Na2Pb2Se3 (#12) by BLYP => directional harmonic mean hole mass ⟨1/mh*⟩⁻¹ 0.422 m0